Computed values

Compound, Space group, Functional, Remark, Result
BaPbZr₂S₆, P2₁/m, r2SCAN+rVV10, -, unit cell volume 482.2 Å³; number of formula units Z 2; volume per atom 24.11 Å³
Ni₂CuAl, Fmmm, HISS, -, unit cell volume 179.2 Å³; number of formula units Z 4
germanium(IV) nitride, I-43d, SevenNet-0 (machine-learned potential), -, unit cell volume (28 atoms) 324.4 Å³
HfNbB₂, Amm2, r²SCAN, -, unit cell volume 96.96 Å³; number of atoms in the cell 8; volume per atom 12.12 Å³
La₂HgThO₆, R-3m, r²SCAN, -, "unit cell volume (hexagonal axes, Z = 3) 525.6 Å³"
Cs4(N3)(OCN)3, Pm, r2SCAN+rVV10, -, unit cell volume 329.8 Å³; number of atoms in the cell 16
2H-barium nickelate, -, r²SCAN, -, unit cell volume (Z = 2) 132.1 Å³
RbUO₂(AsO₄), C2/c, r²SCAN, -, unit cell volume (36 atoms) 679.3 Å³
PtGeTe, P2₁/c, r2SCAN+rVV10, -, unit cell volume 256.4 Å³; number of formula units Z 4; volume per atom 21.37 Å³
2H-lead(II) iodide, -, PET-OMat-S+D3(BJ) (machine-learned potential), -, unit cell volume (Z = 1) 125.4 Å³; volume per atom 41.79 Å³
Cs2HfI6, Fm-3m, GGA-PBEsol, -, unit cell volume 1531 Å³; number of formula units Z 4
Ta₃Nb₂, R-3m, DFT-LDA, -, unit cell volume (hexagonal axes) 258.4 Å³; number of formula units Z 3
SrAu₂PdGe, Imm2, HSE, -, unit cell volume (10 atoms) 212.8 Å³
HfZrMo2O10, P-1, GGA-PBEsol, -, unit cell volume 239.5 Å³; number of atoms in the cell 14; volume per atom 17.11 Å³
Zr₃NbN, Pm-3m, GGA-PBEsol, doubtful: two programs disagree under PBEsol, unit cell volume 88.39 Å³; number of formula units Z 1; volume per atom 17.68 Å³
NiPa₂O₆, Pnnm, r2SCAN+U, -, unit cell volume (Z = 2) 267.1 Å³
Ta₂MoFe, Fm-3m, rSCAN, -, unit cell volume 245.0 Å³; number of formula units Z 4
Ba2HfZrSi2O10, P-1, r²SCAN, -, unit cell volume 219.8 Å³; number of formula units Z 1; volume per atom 13.74 Å³
CuAu-type In₀.₅Ga₀.₅As, -, MACE-MPA-0 (machine-learned potential), -, unit cell volume (4 atoms) 107.1 Å³
La₃Ru₂B₂N₃, I4/mmm, r²SCAN, -, unit cell volume 298.4 Å³; number of formula units Z 2
Au₆InSb, P-6m2, MACE-MPA-0 (machine-learned potential), -, unit cell volume 156.4 Å³; number of formula units Z 1; volume per atom 19.55 Å³
stannite Ag₂CdSnS₄, -, GGA-PBEsol, -, unit cell volume 380.3 Å³; number of formula units Z 2
molybdenum sesquioxide, R-3c, HSE, -, "unit cell volume (hexagonal axes, 30 atoms) 307.2 Å³"
cubic NaWO₃, -, r²SCAN, -, unit cell volume (Z = 1) 58.25 Å³
Sc₂Ru₃Sn, P-3m1, HSE, -, unit cell volume 96.59 Å³; number of formula units Z 1; volume per atom 16.10 Å³
Ag₃BiCl₆, R-3, HSE, -, unit cell volume (hexagonal axes) 807.6 Å³; number of formula units Z 3
W₃Ag₂, Fmmm, PET-MAD-S 1.6 (machine-learned potential), -, unit cell volume (Z = 4) 328.8 Å³
CaSb, P6₃/mmc, DFT-LDA, -, unit cell volume (4 atoms) 121.7 Å³
InGa₅P₅Sb, P3m1, GFN1-xTB (tight binding), -, unit cell volume 285.1 Å³; number of atoms in the cell 12
Ga₂PBi, I-42d, GGA-PBEsol, -, unit cell volume 401.6 Å³; number of formula units Z 4
HfIrGa, P-62m, r²SCAN, -, unit cell volume 149.8 Å³; number of atoms in the cell 9
In4NP3, P3m1, GGA-PBEsol, -, unit cell volume (8 atoms) 182.1 Å³; volume per atom 22.77 Å³